| formula | space group | method | mean electron effective mass [m_e] |
|---|---|---|---|
| TaLaCa2N4 | Pmn21 | r²SCAN | 1.10 |
| Al3InPSb3 | R3m | PBEsol+D3(BJ) | 0.09 |
| RhPdLi2F8 | Cmmm | r²SCAN | 1.80 |
| ScCaBO4 | P21/m | r²SCAN | 1.40 |
| AgSr2N | R-3m | r2SCAN+rVV10 | 0.21 |
| Ti3Mg2O8 | P63mc | r²SCAN | 2.90 |
| C15H11NOS2 | P-1 | r2SCAN+rVV10 | 5.30 |
| MoAu2O4 | Fd-3m | DFT-LDA | 1.34 |